Computed values

crystal	symmetry	functional	result
ScNi3B2	#191	r2SCAN-L	unit cell volume 62.53 Å³; number of atoms in the cell 6; volume per atom 10.42 Å³
Mg2HfBiO6	#146	SevenNet-0 (machine-learned potential)	cell volume (hexagonal axes, 30 atoms) 371.6 Å³
Y2AgI2	P-3m1	DFT-PBE	unit-cell volume 177.5 Å³; number of atoms in the cell 5
Hf3Nb3C4	P3m1	DFT-PBEsol	volume of the unit cell (Z = 1) 138.8 Å³
In3AlN2As2	P3m1	DFT-PBEsol	cell volume 157.5 Å³; number of atoms in the cell 8
Sc3Ga2N5	#71	DFT-PBEsol	unit-cell volume 211.1 Å³; number of formula units Z 2; volume per atom 10.55 Å³
Pd2GeSi	Pmn21	DFT-PBE	volume of the unit cell (8 atoms) 126.5 Å³
MgCdZn2Te4	#160	PET-OMat-S (machine-learned potential)	conventional cell volume (hexagonal axes) 779.2 Å³; number of formula units Z 3
LuScSi2O7	#5	DFT-PBEsol	cell volume V 261.3 Å³; number of atoms in the cell 22; volume per atom 11.88 Å³
KEuPSe4	P21/m	DFT-PBEsol	unit-cell volume (Z = 2) 394.5 Å³
ZnSnAs2	#160	vdW-DF-C09	unit-cell volume (hexagonal axes) 305.8 Å³; number of atoms in the cell 12
La2PtCu	Amm2	DFT-HSE06	cell volume V (Z = 2) 205.0 Å³
BaTeS2	#99	DFT-PBEsol	cell volume (Z = 1) 109.3 Å³
CoNi2Si6	#164	DFT-PBE	unit cell volume 117.9 Å³; number of formula units Z 1
Al2PSb	Pmc21	DFT-r2SCAN	volume of the conventional unit cell 197.0 Å³; number of formula units Z 2; volume per atom 24.63 Å³
Mg2PtPd	#123	DFT (LDA)	volume of the unit cell (4 atoms) 59.36 Å³; volume per atom 14.84 Å³